Computed values

trigonal Ta$_2$C(0001) on top of hexagonal Mg(0001), fit 2
functional: r²SCAN+rVV10
interfacial work of separation: 3.05 J/m^2
d$_{min}$ (film–substrate): 2.97 Å
contact potential difference: 1.17 eV

tetragonal ThOSe(001) on top of trigonal La$_2$O$_2$S(01-11)
functional: r²SCAN+rVV10
interfacial work of separation: 0.614 J/m^2
d$_{min}$ (film–substrate): 2.27 Å
interfacial dipole: 1.39 eV

bcc Li(110) on top of bcc V(110)
functional: r²SCAN+rVV10
interfacial work of separation: 2.16 J/m^2
d$_{min}$ (film–substrate): 2.87 Å
contact potential difference: -1.66 eV

cubic AlP(110) on top of antifluorite Na$_2$O(110), fit 2
functional: r²SCAN+rVV10
interfacial work of separation: 2.12 J/m^2
d$_{min}$ (film–substrate): 1.83 Å
interfacial dipole: 4.17 eV